trigonal LiScZn<sub>2</sub>Si<sub>2</sub> (P-3m1) / DFT-r2SCAN / cell volume V: 94.08 Å³ / number of atoms in the cell: 6 / volume per atom: 15.68 Å³
γ-Si<sub>3</sub>N<sub>4</sub> (Fd-3m) / LAK / cell volume V (Z = 8): 463.8 Å³
orthorhombic YMgSeS (Cmcm) / DFT-r2SCAN / cell volume V: 358.4 Å³ / number of atoms in the cell: 16
monoclinic GaAl<sub>2</sub>NSb<sub>2</sub> (Cm) / PET-MAD-S 1.6 (machine-learned potential) / cell volume V: 253.2 Å³ / number of atoms in the cell: 12
GaAl3N3P (Amm2) / DFT-r2SCAN / cell volume V: 203.7 Å³ / number of formula units Z: 2 / volume per atom: 12.73 Å³
monoclinic ZrPdPt<sub>4</sub> (C2/m) / DFT-r2SCAN / cell volume V (12 atoms): 192.0 Å³
triclinic Ta<sub>8</sub>AgAu<sub>3</sub> (P1) / DFT-r2SCAN / cell volume V: 213.4 Å³ / number of formula units Z: 1
hexagonal-diamond Ge (P63/mmc) / Tersoff (force field) / cell volume V (4 atoms): 90.51 Å³
In8NAs7 (R3) / PET-MAD-S 1.6 (machine-learned potential) / cell volume V (hexagonal axes, Z = 3): 1169 Å³ / volume per atom: 24.35 Å³
cubic NbRu<sub>3</sub>B (Pm-3m) / DFT-r2SCAN / cell volume V (5 atoms): 66.35 Å³ / volume per atom: 13.27 Å³
triclinic TiTeSe<sub>2</sub>S<sub>2</sub> (P-1) / rVV10 / cell volume V: 290.7 Å³ / number of formula units Z: 2
orthorhombic TaCoIr (Pmmm) / MACE-MPA-0 (machine-learned potential) / cell volume V: 170.5 Å³ / number of atoms in the cell: 12
tetragonal NaAlGe (P4/nmm) / rev-vdW-DF2 / cell volume V: 127.9 Å³ / number of atoms in the cell: 6
orthorhombic BaSrCdPBi (Cmc2<sub>1</sub>) / DFT-HSE06 / cell volume V (Z = 4): 657.5 Å³ / volume per atom: 32.87 Å³
Cs4F3Br (Pmmm) / DFT-PBEsol / cell volume V: 257.8 Å³ / number of atoms in the cell: 8
monoclinic La<sub>2</sub>Tm<sub>2</sub>NiO<sub>7</sub> (C2/m) / PBE+U / cell volume V: 335.5 Å³ / number of formula units Z: 2